First-principles data

Crystal, Symmetry, Method, Remark, Result
Pd2PtAu, R-3m, r2SCAN meta-GGA, -, unit cell volume (hexagonal axes) 187.7 Å³; number of formula units Z 3
LiMnSb, F-43m, r²SCAN+rVV10, -, unit cell volume (Z = 4) 265.3 Å³; volume per atom 22.11 Å³
ZrHf3TaCo, Imm2, DFT (PBEsol), -, unit cell volume 451.0 Å³; number of formula units Z 4
CaHg15Be16Te32, I-4, HSEsol, -, unit cell volume 3496 Å³; number of formula units Z 2
Sc3YSe3S3, R3, r2SCAN meta-GGA, -, unit cell volume (hexagonal axes) 712.5 Å³; number of formula units Z 3
In3Se, C2/m, SevenNet-l3i5 (machine-learned potential), doubtful: it relaxed to a cell whose proportions differ from the given one's by over 8%, unit cell volume 223.2 Å³; number of formula units Z 2; volume per atom 27.90 Å³
ferroelectric sodium nitrite, -, DFT (PBEsol), -, unit cell volume 106.2 Å³; number of formula units Z 2; volume per atom 13.27 Å³
shortite Na2Ca2(CO3)3, -, HSE06 hybrid DFT, -, unit cell volume 391.0 Å³; number of atoms in the cell 32; volume per atom 12.22 Å³
Zn2OS, I-42d, HISS, -, unit cell volume 242.6 Å³; number of atoms in the cell 16
AlTa3(PO4)6, R3, r2SCAN meta-GGA, -, unit cell volume (hexagonal axes) 1409 Å³; number of formula units Z 3; volume per atom 13.81 Å³
Ca2TeF2, P-3m1, DFT (PBEsol), -, unit cell volume 101.4 Å³; number of formula units Z 1; volume per atom 20.27 Å³
In4C2Sn, R3m, rev-vdW-DF2, -, unit cell volume (hexagonal axes) 451.6 Å³; number of formula units Z 3; volume per atom 21.51 Å³
Be3RhN3, P63/mmc, r2SCAN meta-GGA, -, unit cell volume (14 atoms) 108.8 Å³; volume per atom 7.770 Å³
InPb4Te5, I4/mmm, r2SCAN meta-GGA, -, unit cell volume 681.7 Å³; number of formula units Z 2; volume per atom 34.09 Å³
Cs2Na2Mg4SbAs3, I4mm, DFT (PBEsol), -, unit cell volume (24 atoms) 714.6 Å³
Ti3Rh, Fm-3m, HSE12s, "not the ground state; doubtful: the cells may be in different spin or electronic states, so their differences needn't come from the stated change", unit cell volume (Z = 4) 250.8 Å³